| Formula | Symmetry | Theory | Result |
|---|---|---|---|
| cubic Ba1 N3 Sn1 | Pm-3m | r2SCAN | unit-cell volume (Z = 1) 77.29 Å³ |
| cubic Ca1 F8 Mg3 | Pm-3m | MACE-MPA-0 (machine-learned potential) | conventional cell volume (Z = 1) 134.9 Å³ |
| rhombohedral C1 Ca1 P2 | R-3m | PBEsol | unit cell volume (hexagonal axes, 12 atoms) 314.2 Å³ |
| trigonal S5 Se5 Sn3 Ti2 | P3m1 | LDA | conventional cell volume (Z = 1) 327.1 Å³; volume per atom 21.80 Å³ |
| orthorhombic Ga2 Sc1 V1 | Pmmm | MACE-MPA-0 (machine-learned potential) | cell volume 65.16 Å³; number of atoms in the cell 4 |
| monoclinic In1 Pt1 | C2/m | revTPSS | unit-cell volume 368.6 Å³; number of formula units Z 10 |
| monoclinic Ge1 S6 Sb4 Sn1 Te2 | Cm | rev-vdW-DF2 | unit cell volume 727.7 Å³; number of atoms in the cell 28 |
| hexagonal Ge3 La1 Ti1 | P63/mmc | r2SCAN | unit cell volume 204.3 Å³; number of formula units Z 2 |